MACE-MPA-0 (machine-learned potential) gives NiAs-type NiBi [P63/mmc] a unit cell volume (4 atoms) of 79.77 Å³ and a volume per atom of 19.94 Å³.

MACE-MPA-0 (machine-learned potential) gives Sc2O3 [Pna21, no. 33] a unit cell volume (Z = 8) of 505.2 Å³.